Simulation summary

Compound  Space group  Case  Method  Result  measured
TaTiSTe3  P3m1, no. 156  with the lattice vectors of ZrTaSTe3  PBEsol+DMFT  electronic specific heat coefficient Cel/T 11.442 mJ/(mol K²)  -
antiferroelectric NaCN  -  -  r²SCAN  CV at 50 K 17.1 J/(mol K); CV at 100 K 42.3 J/(mol K); CV at 200 K 58.5 J/(mol K); CV at 298 K 62.7 J/(mol K); CV at 600 K 66.9 J/(mol K); CV at 1000 K 70.2 J/(mol K)  NaCN (cubic, Fm-3m): heat capacity = 70.37 J/(mol K)
Au2LaO4  C2/c, no. 15  -  r²SCAN  phonon contribution to the entropy (T = 50 K) 19.6 J/(mol K); phonon contribution to the entropy (T = 100 K) 58.1 J/(mol K); phonon contribution to the entropy (T = 200 K) 126.0 J/(mol K); phonon contribution to the entropy (T = 298 K) 179.9 J/(mol K); phonon contribution to the entropy (T = 600 K) 289.8 J/(mol K); phonon contribution to the entropy (T = 1000 K) 375.9 J/(mol K)  -
Zr3Hf2ScN6  C2/m, no. 12  -  r²SCAN  energy above the hull (EAH) 23 meV atom⁻¹; cohesive energy Ec 7.20 eV per atom; N(EF) 0.27 per eV per atom; band-structure Sommerfeld coefficient γ_band 7.7 mJ/(mol K²); mass density 8.93 g/cc; formation energy per atom including spin-orbit coupling -1.990 eV per atom  -
ordered MnSe1.5S0.5  Pm, no. 6  -  r2SCAN+rVV10  phonon contribution to the entropy (T = 50 K) 9.0 J/(mol K); phonon contribution to the entropy (T = 100 K) 30.0 J/(mol K); phonon contribution to the entropy (T = 200 K) 68.1 J/(mol K); phonon contribution to the entropy (T = 298 K) 94.8 J/(mol K); phonon contribution to the entropy (T = 600 K) 144.9 J/(mol K); phonon contribution to the entropy (T = 1000 K) 182.7 J/(mol K)  -
RuCo3Zr3Mg  Cm, no. 8  -  PBEsol+DMFT  electronic specific heat coefficient Cel/T 28.504 mJ/(mol K²)  -
TiNiSi-type AlPdTb  -  -  r²SCAN  energy above the hull (EAH) 0.0 meV atom⁻¹; N(EF) 0.43 per eV per atom; band-structure Sommerfeld coefficient γ_band 3.06 mJ/(mol K²); mass density 8.16 g/cc  -
Sr2SeS  R-3m  -  r2SCAN+rVV10  CV at 50 K 34.8 J/(mol K); CV at 100 K 70.8 J/(mol K); CV at 200 K 90.8 J/(mol K); CV at 298 K 95.6 J/(mol K); CV at 600 K 98.8 J/(mol K); CV at 1000 K 99.2 J/(mol K)  -
AuRu3Sc  P2_1/c, no. 14  -  PET-MAD, harmonic, on a structure that the potential relaxed and DFT didn't  edge ratio ν_high/ν_low of the lowest-lying vibrational band gap predicted by an ML potential (1 for a gapless spectrum) 1; zero-point vibrational energy (ZPVE) from a machine-learning interatomic potential 30.7 meV atom⁻¹; S_vib (298 K, MLIP) 168.0 J/(mol K)  -
Al4NiCuRh6  I4/mmm, no. 139  -  PBEsol+DMFT  electronic specific heat coefficient Cel/T 29.44 mJ/(mol K²)  -
V3P  P4_2/n, no. 86  -  r²SCAN  energy above the hull (EAH) 0.0 meV atom⁻¹; cohesive energy Ec 5.09 eV per atom; N(EF) 0.64 per eV per atom; band-structure Sommerfeld coefficient γ_band 6.08 mJ/(mol K²); mass density 5.99 g/cc  -
TiTe  P-6m2  -  PBEsol+DMFT  electronic specific heat coefficient Cel/T 1.410 mJ/(mol K²)  -
AlYLa  I4mm, no. 107  -  r²SCAN  energy above the hull (EAH) 95 meV atom⁻¹; cohesive energy Ec 4.12 eV per atom; N(EF) 0.71 per eV per atom; band-structure Sommerfeld coefficient γ_band 5.04 mJ/(mol K²); mass density 4.81 g/cc  -
Cs2RbFe(CN)6  P21/c  -  r²SCAN  phonon contribution to the entropy (T = 50 K) 98 J/(mol K); phonon contribution to the entropy (T = 100 K) 203 J/(mol K); phonon contribution to the entropy (T = 200 K) 357 J/(mol K); phonon contribution to the entropy (T = 298 K) 470 J/(mol K); phonon contribution to the entropy (T = 600 K) 696 J/(mol K); phonon contribution to the entropy (T = 1000 K) 878 J/(mol K)  -
NiHf2Si2  Immm, no. 71  -  PBEsol+DMFT  electronic specific heat coefficient Cel/T 8.120 mJ/(mol K²)  -
Al2GeTe  I-42d  -  r2SCAN, quasi-harmonic to first order, at constant pressure, with the electrons' part, if any  CP (r²SCAN, T = 300 K) 91.2 J/(mol K)  -
Pt3Ti  I4/mmm, no. 139  -  PBEsol+DMFT  electronic specific heat coefficient Cel/T 5.324 mJ/(mol K²)  -
SnPd4Mg2Ca  R-3m, no. 166  -  r²SCAN  energy above the hull (EAH) 94 meV atom⁻¹; cohesive energy Ec 3.80 eV per atom; N(EF) 0.32 per eV per atom; band-structure Sommerfeld coefficient γ_band 6.16 mJ/(mol K²); mass density 7.45 g/cc; formation energy per atom including spin-orbit coupling -0.647 eV per atom  -
Au2La3Ca  Pmc2_1, no. 26  -  r²SCAN  energy above the hull (EAH) 12 meV atom⁻¹; cohesive energy Ec 4.08 eV per atom; N(EF) 1.07 per eV per atom; band-structure Sommerfeld coefficient γ_band 15.18 mJ/(mol K²); mass density 7.77 g/cc; formation energy per atom including spin-orbit coupling -0.651 eV per atom  -
GaZn2Pd4Mg  P4/mmm, no. 123  -  r²SCAN  energy above the hull (EAH) 10 meV atom⁻¹; cohesive energy Ec 3.63 eV per atom; N(EF) 0.28 per eV per atom; band-structure Sommerfeld coefficient γ_band 5.28 mJ/(mol K²); mass density 9.35 g/cc  -
LiCdN  R3m  -  r²SCAN  energy above the hull (EAH) 45 meV atom⁻¹; cohesive energy Ec 2.70 eV per atom; N(EF) 0.20 per eV per atom; band-structure Sommerfeld coefficient γ_band 1.41 mJ/(mol K²); mass density 5.07 g/cc  -
Sc2Ru3Si4  C2/c  -  r²SCAN  energy above the hull (EAH) 0.0 meV atom⁻¹; cohesive energy Ec 6.00 eV per atom; N(EF) 0.43 per eV per atom; band-structure Sommerfeld coefficient γ_band 9.00 mJ/(mol K²); mass density 6.34 g/cc  -
Zn2Ni4La3  C2/m, no. 12  -  r²SCAN  energy above the hull (EAH) 0.0 meV atom⁻¹; cohesive energy Ec 4.05 eV per atom; N(EF) 0.60 per eV per atom; band-structure Sommerfeld coefficient γ_band 12.69 mJ/(mol K²); mass density 7.47 g/cc  -
Co2SrGeP  I4mm, no. 107  -  PBEsol+DMFT  electronic specific heat coefficient Cel/T 8.340 mJ/(mol K²)  -
Sn2PbTe3  P-3m1, no. 164  -  PET-OMAD-S (machine-learned potential)  S(298.15 K) 314.34 J/(mol K)  -
Si3BAs5  C2/m  -  r2SCAN, harmonic, at constant volume  harmonic heat capacity CV at 298 K (r2SCAN) 188.1 J/(mol K)  -
GaAgTeSe  I2_12_12_1, no. 24  -  r2SCAN+rVV10  phonon contribution to the entropy (T = 50 K) 35.6 J/(mol K); phonon contribution to the entropy (T = 100 K) 76.8 J/(mol K); phonon contribution to the entropy (T = 200 K) 134.8 J/(mol K); phonon contribution to the entropy (T = 298 K) 172.4 J/(mol K); phonon contribution to the entropy (T = 600 K) 240.8 J/(mol K); phonon contribution to the entropy (T = 1000 K) 291.2 J/(mol K)  -
Heusler SnCuNi2  -  (111) biaxial strain, ε = -3%  PBEsol+DMFT  electronic specific heat coefficient Cel/T 5.412 mJ/(mol K²)  -
Au3Ag3Mg10  P-62m, no. 189  -  r²SCAN  energy above the hull (EAH) 44 meV atom⁻¹; cohesive energy Ec 2.59 eV per atom; N(EF) 0.29 per eV per atom; band-structure Sommerfeld coefficient γ_band 11.0 mJ/(mol K²); mass density 6.21 g/cc; formation energy per atom including spin-orbit coupling -0.344 eV per atom  -
Al2AgCuCo4  Cmmm, no. 65  (001) biaxial strain, ε = +4.5%  PBEsol+DMFT  electronic specific heat coefficient Cel/T 148.16 mJ/(mol K²)  -
Fe3GaSn2  P6/mmm  -  r2SCAN, quasi-harmonic to first order, at constant pressure, with the electrons' part, if any  CP (r²SCAN, T = 300 K) 144.6 J/(mol K)  -
InSc2N3  Immm, no. 71  -  PET-OMAD-S (machine-learned potential)  minimum optical phonon frequency ω_min at the Γ point (imaginary modes negative) 143.2 cm⁻¹; isotropically averaged linear thermal expansion coefficient (TEC) at 300 K 9.252 ×10⁻⁶ K⁻¹; mode-averaged Grüneisen parameter at T = 300 K 1.852; constant-pressure heat capacity at 300 K 121.08 J/(mol K); S(298.15 K) 114.00 J/(mol K)  -